Calculated properties

| crystal | space group | case | theory | result |
|---|---|---|---|---|
| Cr2MoSiO6 | P1 | at 300 K | r2SCAN+U | lattice thermal conductivity 11 W/(m K); isotopically pure lattice thermal conductivity 11 W/(m K); lattice thermal conductivity in 100 nm grains 6.7 W/(m K); lattice thermal diffusivity 3.8 mm²/s; isochoric heat capacity 2.94 MJ/(m³ K); heat capacity weighted anharmonic linewidth percent of frequency 1.4 |
| tetragonal Ni2UP2 | I4/mmm | - | DFT-r2SCAN | band centre from the Fermi level (filled shells, P 3p) -4.97 eV |
| monoclinic Ag2NiY3 | C2/m | - | AM05 | density of states within about 0.4 eV of the Fermi level 0.750 states/eV per atom |
| Zr5Te6 | P-3m1 | Hf substituting for Zr (site 4 of 4), 1 in 15 | DFT-HSE06 | density of states within about 0.4 eV of the Fermi level 0.413 states/eV per atom |